## SrFePb₂S₆ (I4̄2m, No. 121)
SevenNet-l3i5 (machine-learned potential) results
conventional cell volume (Z = 2): 530.9 Å³
volume per atom: 26.55 Å³

## Zr₅NiSb₃ (P6₃/mcm, No. 193)
r2SCAN results
conventional cell volume: 371.7 Å³
number of formula units Z: 2
volume per atom: 20.65 Å³

## Rb₄Mg₃H₁₀ (I4/mmm, No. 139)
r2SCAN results
conventional cell volume (Z = 2): 517.5 Å³

## K₂Ba₅Sb₄ (P4̄2m, No. 111)
r2SCAN results
conventional cell volume (Z = 1): 556.8 Å³

## LaYO₃ (P3m1, No. 156)
SevenNet-0 (machine-learned potential) results
conventional cell volume: 76.49 Å³
number of atoms in the cell: 5

## Pt₈Ni (I4/mmm, No. 139)
r²SCAN+rVV10 results
conventional cell volume (Z = 2): 264.6 Å³
volume per atom: 14.70 Å³

## Po (P3₂21, No. 154)
LDA results
remark: doubtful: it relaxed to a cell whose proportions differ from the given one's by over 8%
conventional cell volume (3 atoms): 107.8 Å³

## InGaPAs (R3m, No. 160)
PET-OMat-S (machine-learned potential) results
conventional cell volume (hexagonal axes, 12 atoms): 302.3 Å³
volume per atom: 25.19 Å³

## Sc₆GaN₇ (Immm, No. 71)
PET-MAD-S 1.6 (machine-learned potential) results
conventional cell volume: 308.8 Å³
number of atoms in the cell: 28
volume per atom: 11.03 Å³

## In₃AlP₂As₂ (Cmm2, No. 35)
PET-OMat-S (machine-learned potential) results
conventional cell volume: 421.6 Å³
number of formula units Z: 2

## SrMgPt₂Si₂ (P3̄m1, No. 164)
PBEsol results
conventional cell volume: 113.3 Å³
number of atoms in the cell: 6
volume per atom: 18.88 Å³

## RhCl4F6 (P21/c)
r²SCAN+rVV10 results
conventional cell volume (Z = 2): 367.6 Å³

## Sc₅In₂N₇ (C2/m, No. 12)
SevenNet-l3i5 (machine-learned potential) results
conventional cell volume (Z = 2): 335.3 Å³

## RuCo₃CuAl₃ (P4mm, No. 99)
PBEsol results
conventional cell volume: 96.71 Å³
number of atoms in the cell: 8
volume per atom: 12.09 Å³

## Ga₂NP (P3m1, No. 156)
MACE-MPA-0 (machine-learned potential) results
conventional cell volume (4 atoms): 64.41 Å³
volume per atom: 16.10 Å³

## ScSI (Pmmn, No. 59)
r²SCAN+rVV10 results
conventional cell volume (6 atoms): 176.8 Å³